ZnBe3Te4 in P-43m, at 600 K by r2SCAN meta-GGA -> 100 × F<sub>cubic</sub>/F<sub>harmonic</sub> at classical thermal displacements 25, Γ<sub>4ph</sub> as a percentage of Γ<sub>total</sub> for heat-carrying phonons 16, tunnelling contribution as a percentage of thermal conductivity 2
SrMnAsF in P4/nmm, at 600 K by r2SCAN meta-GGA -> 100 × F<sub>cubic</sub>/F<sub>harmonic</sub> at classical thermal displacements 29, Γ<sub>4ph</sub> as a percentage of Γ<sub>total</sub> for heat-carrying phonons 13, tunnelling contribution as a percentage of thermal conductivity 5
La<sub>4</sub>N<sub>2</sub>S<sub>3</sub> in C2/m, T/K = 600 by r2SCAN+rVV10 -> 100 × F<sub>cubic</sub>/F<sub>harmonic</sub> at classical thermal displacements 21, Γ<sub>4ph</sub> as a percentage of Γ<sub>total</sub> for heat-carrying phonons 11, tunnelling contribution as a percentage of thermal conductivity 6
Ba2MnZrO6 in Fm-3m, at 600 K by r2SCAN+U -> 100 × F<sub>cubic</sub>/F<sub>harmonic</sub> at classical thermal displacements 19, Γ<sub>4ph</sub> as a percentage of Γ<sub>total</sub> for heat-carrying phonons 8, tunnelling contribution as a percentage of thermal conductivity 8
calcite LuBO3 in R-3c, at 600 K by r2SCAN meta-GGA -> 100 × F<sub>cubic</sub>/F<sub>harmonic</sub> at classical thermal displacements 20, Γ<sub>4ph</sub> as a percentage of Γ<sub>total</sub> for heat-carrying phonons 10, tunnelling contribution as a percentage of thermal conductivity 8
CaFeO<sub>12</sub>P<sub>3</sub>Ti in R3c, T/K = 300 by r2SCAN+U -> 100 × F<sub>cubic</sub>/F<sub>harmonic</sub> at classical thermal displacements 13
Ge<sub>3</sub>Hf<sub>5</sub> in P6<sub>3</sub>/mcm, T/K = 300 by r2SCAN meta-GGA -> 100 × F<sub>cubic</sub>/F<sub>harmonic</sub> at classical thermal displacements 12, Γ<sub>4ph</sub> as a percentage of Γ<sub>total</sub> for heat-carrying phonons 4, tunnelling contribution as a percentage of thermal conductivity 2
Mg<sub>3</sub>O<sub>8</sub>Ta<sub>2</sub> in Cmce, T/K = 600 by r2SCAN meta-GGA -> 100 × F<sub>cubic</sub>/F<sub>harmonic</sub> at classical thermal displacements 21, Γ<sub>4ph</sub> as a percentage of Γ<sub>total</sub> for heat-carrying phonons 6, tunnelling contribution as a percentage of thermal conductivity 17
calcium bismuth tantalate in Cmc2<sub>1</sub>, T/K = 300 by r2SCAN meta-GGA -> 100 × F<sub>cubic</sub>/F<sub>harmonic</sub> at classical thermal displacements 15, Γ<sub>4ph</sub> as a percentage of Γ<sub>total</sub> for heat-carrying phonons 16, tunnelling contribution as a percentage of thermal conductivity 41
Ba<sub>5</sub>Mn<sub>4</sub>O<sub>21</sub>Y<sub>8</sub> in I4/m, T/K = 600 by r2SCAN+U -> 100 × F<sub>cubic</sub>/F<sub>harmonic</sub> at classical thermal displacements 20, Γ<sub>4ph</sub> as a percentage of Γ<sub>total</sub> for heat-carrying phonons 12, tunnelling contribution as a percentage of thermal conductivity 45
OsPS in P2<sub>1</sub>/c, T/K = 600 by r2SCAN meta-GGA -> 100 × F<sub>cubic</sub>/F<sub>harmonic</sub> at classical thermal displacements 13, Γ<sub>4ph</sub> as a percentage of Γ<sub>total</sub> for heat-carrying phonons 3, tunnelling contribution as a percentage of thermal conductivity 1
BaCoCuO<sub>5</sub>Y in P4mm, T/K = 300 by r2SCAN+U -> 100 × F<sub>cubic</sub>/F<sub>harmonic</sub> at classical thermal displacements 20, Γ<sub>4ph</sub> as a percentage of Γ<sub>total</sub> for heat-carrying phonons 7, tunnelling contribution as a percentage of thermal conductivity 7
johachidolite (AlB<sub>3</sub>CaO<sub>7</sub>), T/K = 300 by r2SCAN meta-GGA -> 100 × F<sub>cubic</sub>/F<sub>harmonic</sub> at classical thermal displacements 10, Γ<sub>4ph</sub> as a percentage of Γ<sub>total</sub> for heat-carrying phonons 11, tunnelling contribution as a percentage of thermal conductivity 7
InSbSe in Cm, T/K = 600 by r2SCAN+rVV10 -> 100 × F<sub>cubic</sub>/F<sub>harmonic</sub> at classical thermal displacements 27, Γ<sub>4ph</sub> as a percentage of Γ<sub>total</sub> for heat-carrying phonons 22, tunnelling contribution as a percentage of thermal conductivity 6
α-magnesium sulfate, T/K = 600 by r2SCAN meta-GGA -> 100 × F<sub>cubic</sub>/F<sub>harmonic</sub> at classical thermal displacements 16, Γ<sub>4ph</sub> as a percentage of Γ<sub>total</sub> for heat-carrying phonons 19, tunnelling contribution as a percentage of thermal conductivity 11
Cu<sub>2</sub>GeHgS<sub>3</sub>Se in Cm, T/K = 300 by r2SCAN meta-GGA -> 100 × F<sub>cubic</sub>/F<sub>harmonic</sub> at classical thermal displacements 23, Γ<sub>4ph</sub> as a percentage of Γ<sub>total</sub> for heat-carrying phonons 24, tunnelling contribution as a percentage of thermal conductivity 7
RbS<sub>2</sub>Sm in R-3m, T/K = 300 by r2SCAN+rVV10 -> 100 × F<sub>cubic</sub>/F<sub>harmonic</sub> at classical thermal displacements 21, Γ<sub>4ph</sub> as a percentage of Γ<sub>total</sub> for heat-carrying phonons 10, tunnelling contribution as a percentage of thermal conductivity 2
L-LiO<sub>8</sub>Ta<sub>3</sub>, T/K = 300 by r2SCAN meta-GGA -> 100 × F<sub>cubic</sub>/F<sub>harmonic</sub> at classical thermal displacements 14, Γ<sub>4ph</sub> as a percentage of Γ<sub>total</sub> for heat-carrying phonons 5, tunnelling contribution as a percentage of thermal conductivity 17
Ga<sub>5</sub>P<sub>3</sub>Se<sub>3</sub> in Pmm2, T/K = 300 by r2SCAN meta-GGA -> 100 × F<sub>cubic</sub>/F<sub>harmonic</sub> at classical thermal displacements 16, Γ<sub>4ph</sub> as a percentage of Γ<sub>total</sub> for heat-carrying phonons 14, tunnelling contribution as a percentage of thermal conductivity 1
BaBe<sub>2</sub>N<sub>2</sub> in I4/mcm, T/K = 600 by r2SCAN meta-GGA -> 100 × F<sub>cubic</sub>/F<sub>harmonic</sub> at classical thermal displacements 20, Γ<sub>4ph</sub> as a percentage of Γ<sub>total</sub> for heat-carrying phonons 16, tunnelling contribution as a percentage of thermal conductivity 7
O<sub>7</sub>Pt<sub>2</sub>Y<sub>2</sub> in Fd-3m, T/K = 600 by r2SCAN meta-GGA -> 100 × F<sub>cubic</sub>/F<sub>harmonic</sub> at classical thermal displacements 17, Γ<sub>4ph</sub> as a percentage of Γ<sub>total</sub> for heat-carrying phonons 7, tunnelling contribution as a percentage of thermal conductivity 6
Ca2Mo3O8 in P-1, at 300 K by r2SCAN+U -> 100 × F<sub>cubic</sub>/F<sub>harmonic</sub> at classical thermal displacements 17, Γ<sub>4ph</sub> as a percentage of Γ<sub>total</sub> for heat-carrying phonons 4, tunnelling contribution as a percentage of thermal conductivity 4
3R-AgO<sub>2</sub>Sc, T/K = 300 by r2SCAN meta-GGA -> 100 × F<sub>cubic</sub>/F<sub>harmonic</sub> at classical thermal displacements 18, Γ<sub>4ph</sub> as a percentage of Γ<sub>total</sub> for heat-carrying phonons 16, tunnelling contribution as a percentage of thermal conductivity 1
2H delafossite copper gallium oxide, T/K = 600 by r2SCAN meta-GGA -> 100 × F<sub>cubic</sub>/F<sub>harmonic</sub> at classical thermal displacements 24, Γ<sub>4ph</sub> as a percentage of Γ<sub>total</sub> for heat-carrying phonons 16, tunnelling contribution as a percentage of thermal conductivity 2